hcp K (P63/mmc) / DFT (PBE) / cell volume (2 atoms) 146.5 Å³ / volume per atom 73.23 Å³
indium orthoniobate (InNbO<sub>4</sub>) (I-4m2) / PET-OMat-S+D3(BJ) (machine-learned potential) / cell volume (12 atoms) 171.9 Å³ / volume per atom 14.32 Å³
ZnSnP<sub>2</sub>O<sub>7</sub> (P-1) / HSE06 hybrid DFT / cell volume (Z = 2) 324.5 Å³
Nb4O5 (P42/nmc) / r2SCAN meta-GGA / cell volume 213.5 Å³ / number of atoms in the cell 18
LuTaIr<sub>2</sub> (Fm-3m) / r2SCAN meta-GGA / cell volume (Z = 4) 276.5 Å³
CuCoF3 (P-1) / r2SCAN+U / cell volume 935.2 Å³ / number of formula units Z 16 / volume per atom 11.69 Å³
BaSb<sub>2</sub> (P2<sub>1</sub>/m) / PET-OMat-S (machine-learned potential) / cell volume 218.2 Å³ / number of atoms in the cell 6
La2ZnO4 (Cmce) / r2SCAN+rVV10 / cell volume (Z = 4) 388.4 Å³
Sr<sub>3</sub>Sc<sub>2</sub>O<sub>5</sub>Te (P4/mmm) / DFT-LDA / cell volume (Z = 1) 180.1 Å³
Ca<sub>3</sub>Al<sub>2</sub>P<sub>4</sub> (C2/c) / rMS-RPBEl / cell volume (Z = 4) 829.4 Å³
CdCl2-type NiCl2 (R-3m) / r2SCAN+rVV10 / cell volume (hexagonal axes) 176.6 Å³ / number of atoms in the cell 9
TaAl<sub>5</sub> (P6<sub>3</sub>22) / RPBE / cell volume (12 atoms) 199.8 Å³